orthorhombic O$_{6}$Si$_{2}$Ti (C222) by GGA-PBE → volume of the conventional unit cell 290.6 Å³, number of formula units Z 2
cubic Cu$_{3}$Ge (copper germanide) (Fm$\bar{3}$m) by r2SCAN meta-GGA → volume of the conventional unit cell 199.2 Å³, number of formula units Z 4
NaSbO3 (R3c) by GGA-PBE → volume of the conventional unit cell (hexagonal axes, 30 atoms) 358.6 Å³, volume per atom 11.95 Å³
hexagonal Os$_{2}$Zr (P6$_{3}$/mmc) by PET-OMat-S (machine-learned potential) → volume of the conventional unit cell (Z = 4) 204.2 Å³
monoclinic O$_{16}$SbScSn$_{7}$Ti$_{3}$ (P2/m) by r2SCAN meta-GGA → volume of the conventional unit cell (56 atoms) 877.5 Å³
VMoSiGe (Pmm2) by DFT-LDA → volume of the conventional unit cell 111.9 Å³, number of atoms in the cell 8
tetragonal SSn$_{2}$Te (P4/mmm) by GGA-PBE → volume of the conventional unit cell 116.6 Å³, number of formula units Z 1
BaPt4Mg (F-43m) by MS-PBEl → volume of the conventional unit cell (24 atoms) 454.9 Å³
Ba3Sr (Fm-3m) by GGA-PBE → volume of the conventional unit cell 974.6 Å³, number of formula units Z 4
LiBiS2 (R-3m) by SevenNet-0 (machine-learned potential) → volume of the conventional unit cell (hexagonal axes) 261.4 Å³, number of formula units Z 3
orthorhombic Ge$_{5}$MgSe$_{4}$Te$_{2}$ (Pmm2) by DFT-LDA → volume of the conventional unit cell (12 atoms) 278.4 Å³
cubic NbRh$_{2}$Sc (Fm$\bar{3}$m) by GGA-PBE → volume of the conventional unit cell (16 atoms) 264.5 Å³
antiperovskite Ca$_{3}$NSb by AM05 → volume of the conventional unit cell 111.7 Å³, number of atoms in the cell 5
cubic BiMg$_{6}$NSb (F$\bar{4}$3m) by r2SCAN meta-GGA → volume of the conventional unit cell 713.6 Å³, number of atoms in the cell 36
Al2AsSb (P-4m2) by DFT-LDA → volume of the conventional unit cell (4 atoms) 102.1 Å³
RbCuCdC4N4 (No. 119) by r2SCAN meta-GGA → volume of the conventional unit cell 498.7 Å³, number of atoms in the cell 22
chalcopyrite magnesium silicon phosphide by HSE06 hybrid DFT → volume of the conventional unit cell (Z = 4) 332.8 Å³
hexagonal B$_{2}$InMo$_{4}$P (P$\bar{6}$m2) by HSE06 hybrid DFT → volume of the conventional unit cell 109.6 Å³, number of formula units Z 1
tetragonal Bi$_{2}$Mg$_{4}$O (I4/mmm) by r2SCAN meta-GGA → volume of the conventional unit cell 282.3 Å³, number of atoms in the cell 14
orthorhombic CuNiO$_{2}$Tl (Pnma) by PBE+U → volume of the conventional unit cell 321.6 Å³, number of atoms in the cell 20
hexagonal AgLaSn (P6$_{3}$mc) by GGA-PBE → volume of the conventional unit cell (6 atoms) 161.8 Å³
monoclinic CuInO$_{8}$W$_{2}$ (C2/c) by CHGNet 0.3.0 (machine-learned potential) → volume of the conventional unit cell (48 atoms) 591.9 Å³
trigonal Cu$_{2}$GeS$_{4}$Sr (P3$_{2}$21) by MS0 → volume of the conventional unit cell (24 atoms) 497.7 Å³
trigonal C$_{4}$HfSiTa$_{2}$ (P3m1) by GGA-PBEsol → volume of the conventional unit cell (8 atoms) 106.7 Å³